First-principles data

According to SevenNet-0+D3(BJ) (machine-learned potential), a sheet of Pt2S3Se (space group C2/m) (1 layer) has a cleavage energy E<sub>cl</sub> of 0.64 J/m2.
According to rVV10, an isolated sheet of rhombohedral Ti<sub>2</sub>SbTe<sub>2</sub> (space group #166) (2L) has a cleavage energy E<sub>cl</sub> of 0.52 J/m2.
According to rVV10, a sheet of Fe2NiTe2 (space group Ibam) (1 layer) has a cleavage energy E<sub>cl</sub> of 0.50 J/m2.
According to SevenNet-0+D3(BJ) (machine-learned potential), an isolated sheet of tetragonal ZrOTe (space group #129) (1 monolayer) has a cleavage energy E<sub>cl</sub> of 0.66 J/m2.